Computed values

r2SCAN+rVV10 run on Nb1 Rb1 Se2 [P6₃/mmc] finished: compression modulus = 65 GPa
r2SCAN+rVV10 with HSE06 band edges run on Ni(111)/single-layer SnSe contact (remark: the sheet didn't stay whole; this method failed a lab check: a barrier's change between two contacts, against spectra) finished: Schottky barrier to the conduction band = 0.528 eV, Schottky barrier to the valence band = 1.02 eV
r2SCAN+rVV10 run on KGdTeSe [R3m] finished: occupation n_3p per K atom = 6.0, occupied K 3p band center relative to the valence band maximum = -13.65 eV, occupation n_5d per Gd atom = 1.8, occupation n_4f per Gd atom = 7.1, occupied Gd 4f band center relative to the valence band maximum = -4.94 eV, occupation n_5s per Te atom = 1.7
r2SCAN run on TiGe₂/CdZnTe₂(110) finished: interface energy E_int = 1.01 J/m^2